Computed values

We ran DFT (r2SCAN) on TlSnSbO6 [P4_2nm] and found that its hole effective mass m_h* in the (001) plane is 1.7 m_e and its hole effective mass along the c axis is 3.0 m_e. When Rb2MgBr3Cl [Immm] is calculated with r²SCAN+rVV10, the effective hole mass parallel to b is 2.6 m_e, the hole effective mass along the c axis is 3.1 m_e and the hole effective mass along a is 18 m_e. We ran r²SCAN+U on Fe5O8 [C2/m] and found that its effective hole mass parallel to b is 0.70 m_e and its hole effective mass along the c axis is 3.5 m_e. When BaAg6F12 [R-3m] is calculated with DFT (r2SCAN), the hole effective mass m_h* in the (001) plane is 0.65 m_e and the hole effective mass along the c axis is 44 m_e. When SrZnO2 (strontium zincate) [Pna2_1] is calculated with DFT (r2SCAN), the hole effective mass along the c axis is 6.6 m_e, the hole effective mass along a is 12 m_e and the effective hole mass parallel to b is 14 m_e. We ran r²SCAN+U on Zn2FeSbO6 [P2_1/m] and found that its hole effective mass at 14° from [101] is 2.4 m_e, its effective hole mass parallel to b is 4.8 m_e and its hole effective mass at 15° from [10−1] is 6.9 m_e. When LaI2Cl [Cmcm] is calculated with r²SCAN+rVV10, the hole effective mass along the c axis is 0.87 m_e, the hole effective mass along a is 3.4 m_e and the effective hole mass parallel to b is 4.6 m_e. When scheelite-type yttrium orthoarsenate is calculated with DFT (r2SCAN), the hole effective mass m_h* in the (001) plane is 2.9 m_e and the hole effective mass along the c axis is 8.2 m_e.